compound & theory & remark & barrier height for electrons going from the bottom layer to the top layer [eV] \\
\hline
PtSSe on HfS2 & r²SCAN+rVV10 with HSE06 band edges & - & 0.924 \\
WS2 on PtSe2 & r²SCAN+rVV10 with HSE06 band edges & - & 0.308 \\
WSTe on WSeS & r²SCAN+rVV10 with HSE06 band edges & - & 0.966 \\
WS$_{2}$/SnSb$_{2}$Te$_{4}$ bilayer & r²SCAN+rVV10 with HSE06 band edges & - & 0.650 \\
WTe2 on MoTeS & r²SCAN+rVV10 with HSE06 band edges & unreliable, as it has next to no gap & 1.005 \\
WTe2 on Mo0.25W0.75Te2 & r²SCAN+rVV10 with HSE06 band edges & - & -0.009 \\
PtSTe/PtSe$_{2}$ bilayer & r²SCAN+rVV10 with HSE06 band edges & - & 0.144 \\
GeS/MoSi$_{2}$N$_{4}$ bilayer & r²SCAN+rVV10 with HSE06 band edges & - & 0.474 \\
Mo0.5W0.5Se2 on PbI2 & r²SCAN+rVV10 with HSE06 band edges & - & 0.578 \\
HfNI/MoSeTe bilayer & r²SCAN+rVV10 with HSE06 band edges & - & -0.498 \\